DFT results

compound  space group  functional  unit-cell volume (Z = 2) [Å³]
Li3 Si1 Te3  P-3, #147  r2SCAN+rVV10  375.5